Simulation summary

Formula	Space group	Theory	Remark	Total magnetic moment per formula unit [μB]
RuRh	Pm3̄m, #221	SCAN	doubtful; another spin order may be lower	2.23
TaPt₄Ni₄	I4/mmm, #139	DFT (r2SCAN)	another spin order may be lower	2.23